Computed values

TlHgPuBr6 in P-31c
functional: r²SCAN+U
average Bader volume of Tl: 34.6 Å^3
average Bader volume of Hg: 21.4 Å^3
average Bader volume of Pu: 21.7 Å^3
average Bader volume of Br: 41.2 Å^3

InSrTlTe$_3$ in Cmcm, #63
functional: r²SCAN+rVV10
average Bader volume of Tl: 32.7 Å^3
average Bader volume of Sr: 20.3 Å^3
average Bader volume of In: 23.1 Å^3
average Bader volume of Te: 47.0 Å^3